{"formula": "NbPt₂", "sg": "I4/mmm, no. 139", "xc": "DFT-PBEsol", "softest optical mode frequency at q = 0 (negative if unstable) [cm^-1]": 112.1, "directionally averaged linear coefficient of thermal expansion (CTE) at 300 K [ppm/°C]": 8.703, "α⊥c(300 K) [ppm/°C]": 8.851, "CTE ∥ c at 300 K [ppm/°C]": 8.406, "Gruneisen gamma at 300 K": 2.709, "Cp(300 K) [J/(mol K)]": 74.73}
{"formula": "PtBiS", "sg": "P213", "xc": "PET-OMAD-S (machine-learned potential)", "softest optical mode frequency at q = 0 (negative if unstable) [cm^-1]": 54.58, "directionally averaged linear coefficient of thermal expansion (CTE) at 300 K [ppm/°C]": 8.990, "Gruneisen gamma at 300 K": 1.552, "Cp(300 K) [J/(mol K)]": 72.06, "absolute entropy at 298.15 K [J/(mol K)]": 114.51}
{"formula": "ScOF (scandium oxyfluoride)", "sg": "Pnma, no. 62", "xc": "PET-OMAD-S (machine-learned potential)", "softest optical mode frequency at q = 0 (negative if unstable) [cm^-1]": 124.8, "directionally averaged linear coefficient of thermal expansion (CTE) at 300 K [ppm/°C]": 10.43, "Gruneisen gamma at 300 K": 1.453, "Cp(300 K) [J/(mol K)]": 59.88, "absolute entropy at 298.15 K [J/(mol K)]": 52.35}
{"formula": "half-Heusler LaPdBi", "xc": "DFT-r2SCAN", "softest optical mode frequency at q = 0 (negative if unstable) [cm^-1]": 99.35, "directionally averaged linear coefficient of thermal expansion (CTE) at 300 K [ppm/°C]": 12.96, "Gruneisen gamma at 300 K": 2.020, "Cp(300 K) [J/(mol K)]": 75.18, "absolute entropy at 298.15 K [J/(mol K)]": 138.21}
{"formula": "scheelite-type potassium pertechnetate (KTcO4)", "sg": "I4₁/a, no. 88", "experimental value": "heat capacity = 123.3 J/(mol K) (298 K), standard entropy = 164.78 J/(mol K) (298 K)", "xc": "PET-OMAD-S (machine-learned potential)", "softest optical mode frequency at q = 0 (negative if unstable) [cm^-1]": 61.24, "directionally averaged linear coefficient of thermal expansion (CTE) at 300 K [ppm/°C]": 43.08, "Gruneisen gamma at 300 K": 1.514, "Cp(300 K) [J/(mol K)]": 122.46, "absolute entropy at 298.15 K [J/(mol K)]": 165.90}
{"formula": "Ba₂SSe", "sg": "R3̄m, no. 166", "xc": "DFT-r2SCAN", "softest optical mode frequency at q = 0 (negative if unstable) [cm^-1]": 72.51, "directionally averaged linear coefficient of thermal expansion (CTE) at 300 K [ppm/°C]": 13.25, "α⊥c(300 K) [ppm/°C]": 13.35, "CTE ∥ c at 300 K [ppm/°C]": 13.05, "Gruneisen gamma at 300 K": 1.413, "Cp(300 K) [J/(mol K)]": 98.68}
{"formula": "MgSe₂", "sg": "Pnnm, no. 58", "xc": "DFT-r2SCAN", "softest optical mode frequency at q = 0 (negative if unstable) [cm^-1]": 56.04, "directionally averaged linear coefficient of thermal expansion (CTE) at 300 K [ppm/°C]": 11.47, "Gruneisen gamma at 300 K": 1.095, "Cp(300 K) [J/(mol K)]": 70.95, "absolute entropy at 298.15 K [J/(mol K)]": 102.18}
{"formula": "CdZnSeTe", "sg": "R3m, no. 160", "xc": "DFT-PBEsol", "softest optical mode frequency at q = 0 (negative if unstable) [cm^-1]": 38.14, "directionally averaged linear coefficient of thermal expansion (CTE) at 300 K [ppm/°C]": 6.770, "Gruneisen gamma at 300 K": 0.733, "Cp(300 K) [J/(mol K)]": 96.60, "absolute entropy at 298.15 K [J/(mol K)]": 166.52}
{"formula": "InGaAl₂N₄", "sg": "Amm2, no. 38", "xc": "DFT-r2SCAN", "softest optical mode frequency at q = 0 (negative if unstable) [cm^-1]": 117.8, "directionally averaged linear coefficient of thermal expansion (CTE) at 300 K [ppm/°C]": 3.503, "Gruneisen gamma at 300 K": 0.830, "Cp(300 K) [J/(mol K)]": 135.04, "absolute entropy at 298.15 K [J/(mol K)]": 114.32}
{"formula": "Ca₄P₂O", "sg": "I4/mmm, no. 139", "xc": "DFT-r2SCAN", "softest optical mode frequency at q = 0 (negative if unstable) [cm^-1]": 105.1, "directionally averaged linear coefficient of thermal expansion (CTE) at 300 K [ppm/°C]": 14.43, "α⊥c(300 K) [ppm/°C]": 10.90, "CTE ∥ c at 300 K [ppm/°C]": 21.48, "Gruneisen gamma at 300 K": 1.683, "Cp(300 K) [J/(mol K)]": 160.79}
{"formula": "Ti₃CN₂", "sg": "I4/mmm, no. 139", "xc": "DFT-r2SCAN", "softest optical mode frequency at q = 0 (negative if unstable) [cm^-1]": 239.1, "directionally averaged linear coefficient of thermal expansion (CTE) at 300 K [ppm/°C]": 6.375, "Gruneisen gamma at 300 K": 1.759, "Cp(300 K) [J/(mol K)]": 109.50, "absolute entropy at 298.15 K [J/(mol K)]": 85.92}
{"formula": "TiTaCu₂", "sg": "Pmmm, no. 47", "xc": "PET-OMAD-S (machine-learned potential)", "softest optical mode frequency at q = 0 (negative if unstable) [cm^-1]": 98.34, "directionally averaged linear coefficient of thermal expansion (CTE) at 300 K [ppm/°C]": 13.24, "Gruneisen gamma at 300 K": 2.109, "Cp(300 K) [J/(mol K)]": 97.32, "absolute entropy at 298.15 K [J/(mol K)]": 137.92}
{"formula": "ScZr₃O", "sg": "Pm3̄m, no. 221", "xc": "DFT-PBEsol", "softest optical mode frequency at q = 0 (negative if unstable) [cm^-1]": 153.6, "directionally averaged linear coefficient of thermal expansion (CTE) at 300 K [ppm/°C]": 7.223, "Gruneisen gamma at 300 K": 1.287, "Cp(300 K) [J/(mol K)]": 116.10, "absolute entropy at 298.15 K [J/(mol K)]": 150.95}
{"formula": "HP3-silicon disulfide (SiS2)", "experimental value": "SiS2 (Ibam): heat capacity = 77.5 J/(mol K) (298 K), standard entropy = 80.3 J/(mol K) (298 K)", "xc": "DFT-PBEsol", "softest optical mode frequency at q = 0 (negative if unstable) [cm^-1]": 114.6, "directionally averaged linear coefficient of thermal expansion (CTE) at 300 K [ppm/°C]": 10.16, "Gruneisen gamma at 300 K": 0.496, "Cp(300 K) [J/(mol K)]": 61.68, "absolute entropy at 298.15 K [J/(mol K)]": 71.67}
{"formula": "Mg₃Zr", "sg": "P4/mmm, no. 123", "xc": "DFT-r2SCAN", "softest optical mode frequency at q = 0 (negative if unstable) [cm^-1]": 140.2, "directionally averaged linear coefficient of thermal expansion (CTE) at 300 K [ppm/°C]": 13.75, "Gruneisen gamma at 300 K": 1.240, "Cp(300 K) [J/(mol K)]": 95.92, "absolute entropy at 298.15 K [J/(mol K)]": 120.88}
{"formula": "chalcopyrite magnesium germanium arsenide (MgGeAs2)", "xc": "PET-OMAD-S (machine-learned potential)", "softest optical mode frequency at q = 0 (negative if unstable) [cm^-1]": 61.40, "directionally averaged linear coefficient of thermal expansion (CTE) at 300 K [ppm/°C]": 5.669, "Gruneisen gamma at 300 K": 0.595, "Cp(300 K) [J/(mol K)]": 92.68, "absolute entropy at 298.15 K [J/(mol K)]": 133.92}